1. lithium tantalum oxide (Li₂TaO₃) (C2/m), ordered, space group Imm2: SevenNet-l3i5 (machine-learned potential) energy relative to the C2/m order -8.724 meV/atom